DFT (r2SCAN) gives Ta3VMn2 [P4/mmm] an absolute value of eQV_zz/h at the manganese nucleus of 8.68 MHz and a highest zero-field quadrupole resonance frequency of the Mn nuclei of 2.60 MHz.

r2SCAN+rVV10 predicts that CsScInTe3 [P21/m] has an absolute value of eQV_zz/h at the scandium nucleus of 5.90 MHz, a highest zero-field quadrupole resonance frequency of the Sc nuclei of 1.25 MHz, a principal component of the electric field gradient at the indium site of 3.33 ×10²¹ V/m², an asymmetry parameter of the electric field gradient at In of 0.66, an absolute value of eQV_zz/h at the indium nucleus of 62.2 MHz and a highest zero-field quadrupole resonance frequency of the In nuclei of 9.99 MHz.

r2SCAN+rVV10 predicts that LiCrP2S6 [C2/c] has an absolute value of eQV_zz/h at the chromium nucleus of 0.853 MHz, a highest zero-field quadrupole resonance frequency of the Cr nuclei of 0.455 MHz, a principal component of the electric field gradient at the phosphorus site of 0.62 ×10²¹ V/m² and an asymmetry parameter of the electric field gradient at P of 0.80.

DFT (r2SCAN) predicts that Y3RuAl3Ge2 [P-62m] has an absolute value of eQV_zz/h at the germanium nucleus of 36.6 MHz and a highest zero-field quadrupole resonance frequency of the Ge nuclei of 6.10 MHz.

r2SCAN+U gives SrCoSbO5 [C2/c] an absolute value of eQV_zz/h at the cobalt nucleus of 153 MHz, a highest zero-field quadrupole resonance frequency of the Co nuclei of 32.1 MHz, a principal component of the electric field gradient at the antimony site of 2.14 ×10²¹ V/m², an asymmetry parameter of the electric field gradient at Sb of 0.31, an absolute value of eQV_zz/h at the antimony nucleus of 28.1 MHz and a highest zero-field quadrupole resonance frequency of the Sb nuclei of 8.27 MHz.

r2SCAN+U predicts that Rb2GaPuCl6 [P21/c] has an absolute value of eQV_zz/h at the gallium nucleus of 2.58 MHz and a highest zero-field quadrupole resonance frequency of the Ga nuclei of 1.38 MHz.

DFT (r2SCAN) predicts that Ca2Au4Ga3Sb [P-4m2] has an absolute value of eQV_zz/h at the antimony nucleus of 105 MHz and a highest zero-field quadrupole resonance frequency of the Sb nuclei of 31.6 MHz.

DFT (r2SCAN) predicts that Ba3CaRe2N6 [P-3m1] has an absolute value of eQV_zz/h at the rhenium nucleus of 2614 MHz, a highest zero-field quadrupole resonance frequency of the Re nuclei of 784 MHz, a principal component of the electric field gradient at the nitrogen site of 6.00 ×10²¹ V/m², an asymmetry parameter of the electric field gradient at N of 0.52, an absolute value of eQV_zz/h at the nitrogen nucleus of 2.96 MHz and a highest zero-field quadrupole resonance frequency of the N nuclei of 2.61 MHz.

DFT (r2SCAN) predicts that Ti2CuB2 [Cmmm] has an absolute value of eQV_zz/h at the copper nucleus of 16.6 MHz, a highest zero-field quadrupole resonance frequency of the Cu nuclei of 9.04 MHz, a principal component of the electric field gradient at the boron site of 0.37 ×10²¹ V/m², an asymmetry parameter of the electric field gradient at B of 0.35, an absolute value of eQV_zz/h at the boron nucleus of 0.363 MHz and a highest zero-field quadrupole resonance frequency of the B nuclei of 0.185 MHz.

r2SCAN+U predicts that CoVO4 [C2/m] has an absolute value of eQV_zz/h at the vanadium nucleus of 3.67 MHz and a highest zero-field quadrupole resonance frequency of the V nuclei of 0.785 MHz.

DFT (r2SCAN) predicts that Hf2Ti3TaN6 [C2/m] has an absolute value of eQV_zz/h at the tantalum nucleus of 43.7 MHz and a highest zero-field quadrupole resonance frequency of the Ta nuclei of 8.73 MHz.

DFT (r2SCAN) gives Y2ScPdGa3Ge2 [Amm2] an absolute value of eQV_zz/h at the germanium nucleus of 54.0 MHz and a highest zero-field quadrupole resonance frequency of the Ge nuclei of 9.00 MHz.

DFT (r2SCAN) predicts that BaCa2F8 [C2/m] has an absolute value of eQV_zz/h at the calcium nucleus of 3.14 MHz and a highest zero-field quadrupole resonance frequency of the Ca nuclei of 0.664 MHz.

DFT (r2SCAN) gives sodium aluminum molybdate [P-3m1] an absolute value of eQV_zz/h at the aluminum nucleus of 0.666 MHz, a highest zero-field quadrupole resonance frequency of the Al nuclei of 0.200 MHz, a principal component of the electric field gradient at the molybdenum site of 3.46 ×10²¹ V/m², an asymmetry parameter of the electric field gradient at Mo of 0.00, an absolute value of eQV_zz/h at the molybdenum nucleus of 1.84 MHz and a highest zero-field quadrupole resonance frequency of the Mo nuclei of 0.553 MHz.

DFT (r2SCAN) predicts that Sc2IrZn [P4/mmm] has an absolute value of eQV_zz/h at the zinc nucleus of 6.43 MHz and a highest zero-field quadrupole resonance frequency of the Zn nuclei of 1.93 MHz.

DFT (r2SCAN) gives Zr5GeSb3 [P63/mcm] an absolute value of eQV_zz/h at the antimony nucleus of 94.6 MHz and a highest zero-field quadrupole resonance frequency of the Sb nuclei of 26.4 MHz.

r2SCAN+U gives Rb3CaCu2F9 [C2] an absolute value of eQV_zz/h at the copper nucleus of 128 MHz and a highest zero-field quadrupole resonance frequency of the Cu nuclei of 67.3 MHz.

r2SCAN+rVV10 gives CdBr2·2H2O [C2/m] an absolute value of eQV_zz/h at the bromine nucleus of 87.9 MHz and a highest zero-field quadrupole resonance frequency of the Br nuclei of 45.9 MHz.

DFT (r2SCAN) gives CaMg8Ga4 [I4/mmm] an absolute value of eQV_zz/h at the gallium nucleus of 15.4 MHz and a highest zero-field quadrupole resonance frequency of the Ga nuclei of 7.84 MHz.

r2SCAN+rVV10 gives InZrS2 [P3m1] an absolute value of eQV_zz/h at the zirconium nucleus of 11.1 MHz and a highest zero-field quadrupole resonance frequency of the Zr nuclei of 3.34 MHz.

DFT (r2SCAN) predicts that Na4Bi3InS8 [R-3m] has an absolute value of eQV_zz/h at the indium nucleus of 12.9 MHz and a highest zero-field quadrupole resonance frequency of the In nuclei of 2.15 MHz.

DFT (r2SCAN) predicts that Ti2PtGa2 [P4/mbm] has an absolute value of eQV_zz/h at the gallium nucleus of 12.7 MHz and a highest zero-field quadrupole resonance frequency of the Ga nuclei of 6.51 MHz.

r2SCAN+rVV10 gives RbKSnSe2S [P-1] an absolute value of eQV_zz/h at the potassium nucleus of 0.950 MHz, a highest zero-field quadrupole resonance frequency of the K nuclei of 0.519 MHz, a principal component of the electric field gradient at the tin site of 12.1 ×10²¹ V/m², an asymmetry parameter of the electric field gradient at Sn of 0.95, a principal component of the electric field gradient at the sulfur site of -12.9 ×10²¹ V/m² and an asymmetry parameter of the electric field gradient at S of 0.50.

DFT (r2SCAN) gives LaMg2Ni3 [P6/mmm] an absolute value of eQV_zz/h at the magnesium nucleus of 12.1 MHz, a highest zero-field quadrupole resonance frequency of the Mg nuclei of 3.63 MHz, a principal component of the electric field gradient at the nickel site of -9.14 ×10²¹ V/m², an asymmetry parameter of the electric field gradient at Ni of 0.99, an absolute value of eQV_zz/h at the nickel nucleus of 35.8 MHz and a highest zero-field quadrupole resonance frequency of the Ni nuclei of 20.6 MHz.